tetragonal scandium molybdenum ruthenium boride Sc2MoRu5B2 (#127) was studied in r²SCAN, where its density of states at the Fermi level equals 0.57 per eV per atom.